DFT results

intermetallic Mn12RuSn3 (space group No. 229) by DFT-r2SCAN => cell volume 496.6 Å³, number of formula units Z 2